{"formula": "KLaCl4", "sg": "No. 123", "xc": "HSE", "volume [Å³ per atom]": 29}
{"formula": "Au3In2Sn", "sg": "No. 11", "xc": "r²SCAN", "states at Fermi level with spin-orbit coupling [per eV per atom]": 0.37}
{"formula": "CuGe2P3", "sg": "No. 8", "xc": "GGA-PBEsol", "volume [Å³ per atom]": 19}
{"formula": "Y2ThRu2", "sg": "No. 15", "xc": "r²SCAN", "energy of formation [eV per atom]": -0.4}
{"formula": "LiH2PO4", "sg": "No. 33", "case": "hole-type charge carriers", "xc": "r²SCAN + spin-orbit coupling", "remark": "The holes are so heavy that they may hop rather than move in bands, which the calculation assumes", "Seebeck coefficient at 600 K (doping 1e+18 per cm³) [μV/K]": 822, "Seebeck coefficient at 600 K (doping 1e+19 per cm³) [μV/K]": 623, "Seebeck coefficient at 600 K (doping 1e+20 per cm³) [μV/K]": 425, "Seebeck coefficient at 600 K (doping 1e+21 per cm³) [μV/K]": 224}
{"formula": "LaGdH2I4", "sg": "No. 187", "xc": "r²SCAN+rVV10", "computed least direct gap [eV]": 2.72, "computed band gap with spin-orbit coupling [eV]": 2.43}
{"formula": "Ni2SbTe", "sg": "No. 187", "xc": "r²SCAN", "electrons per atom (filled shells, Te 5s)": 1.8, "band centre from the Fermi level (filled shells, Te 5s) [eV]": -12.47, "electrons per atom (filled shells, Te 5p)": 4.3, "band centre from the Fermi level (filled shells, Te 5p) [eV]": -4.57}
{"formula": "ordered Cd0.2Zn0.8S", "sg": "No. 160", "xc": "GGA-PBEsol", "lowest optical phonon at the zone centre (negative if imaginary) [cm⁻¹]": 38.36, "mean electronic relative permittivity": 6.160, "mean lattice thermal conductivity at 300 K [W/(m K)]": 11.68, "lattice thermal conductivity across the c axis at 300 K [W/(m K)]": 13.56, "lattice thermal conductivity along the c axis at 300 K [W/(m K)]": 7.906, "mean lattice thermal conductivity at 300 K with a single isotope of each element [W/(m K)]": 12.41, "expt.": "Cd0.2Zn0.8S (alloy): electronic permittivity = 5.1 (infrared reflection)"}
{"formula": "Ba2NdFeO6", "sg": "No. 225", "xc": "r²SCAN+U", "density [g/cm³]": 6.51, "energy above competing phases [meV/atom]": 32}
{"formula": "BaRuV2O8", "sg": "No. 12", "xc": "r²SCAN", "elastic constant (C11) [GPa]": 68.1, "elastic constant (C12) [GPa]": 41.3, "elastic constant (C13) [GPa]": 24.4, "elastic constant (C22) [GPa]": 158, "elastic constant (C23) [GPa]": 61.2, "elastic constant (C33) [GPa]": 108}
{"formula": "Gd2Sb", "sg": "No. 139", "xc": "r²SCAN+rVV10", "density [g/cm³]": 8.39, "energy above competing phases [meV/atom]": -20, "cohesive energy [eV/atom]": 4.81, "states at Fermi level [per eV per atom]": 0.47}
{"formula": "CaMg5P4", "sg": "No. 164", "xc": "HSE", "computed band gap [eV]": 2.0}
{"formula": "CaCuW2O8", "sg": "No. 2", "case": "F_O center (site 4 of 4), 1 out of 32", "xc": "r²SCAN+D3(BJ)", "net spin moment of the cell [μB]": 3, "largest spin moment on one atom [μB]": 0.558}
{"formula": "InNbO4", "sg": "No. 13", "case": "Re_Nb center, 1 out of 4", "xc": "GGA-PBEsol", "net spin moment of the cell [μB]": 2, "largest spin moment on one atom [μB]": 0.900}
{"formula": "Ag2InAlSe4", "sg": "I-4", "xc": "HSE06+D3", "computed band gap [eV]": 1.7}
{"formula": "CdScO(AsO4)", "sg": "C2/c", "xc": "r²SCAN", "electron mass (along b) [m_e]": 0.36, "electron mass (at 9° from the normal to the bc plane) [m_e]": 0.45, "electron mass (at 9° from c) [m_e]": 0.51}
{"formula": "BaRh", "sg": "No. 194", "xc": "GGA-PBEsol", "energy of formation [eV per atom]": -0.1}
{"formula": "K2Te3", "sg": "No. 62", "xc": "r²SCAN+rVV10", "electrons per atom (filled shells, K 3p)": 6.0, "band centre from the valence band top (filled shells, K 3p) [eV]": -14.07, "electrons per atom (filled shells, Te 5s)": 1.9, "band centre from the valence band top (filled shells, Te 5s) [eV]": -10.63, "electrons per atom (filled shells, Te 5p)": 4.5, "band centre from the valence band top (filled shells, Te 5p) [eV]": -2.12}
{"formula": "Be(H2PO2)2", "sg": "No. 92", "case": "Al_Be center, μi fixed by the host's decomposition phases", "xc": "r²SCAN+rVV10 with HSE06 band edges", "formation energy with Fermi level at valence band top (charge +1) [eV]": -2.20, "formation energy with Fermi level at valence band top (charge 0) [eV]": 3.43, "formation energy with Fermi level at valence band top (charge -1) [eV]": 9.21}
{"formula": "PrOBr", "sg": "No. 129", "case": "conduction electrons", "xc": "r²SCAN + spin-orbit coupling", "Seebeck coefficient at 900 K (doping 1e+18 per cm³) [μV/K]": -809, "Seebeck coefficient at 900 K (doping 1e+19 per cm³) [μV/K]": -611, "Seebeck coefficient at 900 K (doping 1e+20 per cm³) [μV/K]": -413, "Seebeck coefficient at 900 K (doping 1e+21 per cm³) [μV/K]": -220}
{"formula": "Bi2O3", "sg": "No. 146", "xc": "r²SCAN", "shear modulus [GPa]": 13, "Young's modulus [GPa]": 32, "expt.": "Bi2O3 (β (tetragonal)): Young's modulus = 90 GPa (490 nm film on fused quartz, (021) oriented, nanoindentation)"}
{"formula": "PbVF6", "sg": "P-1", "xc": "r²SCAN+U", "mean Bader basin volume (Pb) [Å³]": 21.9, "mean Bader basin volume (V) [Å³]": 6.4, "mean Bader basin volume (F) [Å³]": 15.3}
{"formula": "RbNdP4O12", "sg": "No. 15", "xc": "r²SCAN", "electrons per atom (filled shells, O 2p)": 5.0, "band centre from the valence band top (filled shells, O 2p) [eV]": -2.77}
{"formula": "Ba2RhSbN", "sg": "No. 123", "xc": "r²SCAN+rVV10", "states at the Fermi level [per eV per atom]": 0.38}